Formula; Symmetry; Method; Result
tetragonal LaNi2GeP; P4/nmm, #129; r2SCAN; "unscreened plasma energy of free electrons 4.42 eV; least unscreened plasma energy over polarisations 3.86 eV; lowest plasmon 15.91 eV; sunlight absorbed by an opaque piece 47 %; daylight through a 10 nm film 34 %; width of hyperbolic range 0.00 eV"
SrCa(O2)2; C2; r²SCANh; "calculated least direct gap 5.21 eV; calculated band gap with spin-orbit coupling 4.71 eV; density 3.85 g/cm³; energy above competing phases 20 meV/atom"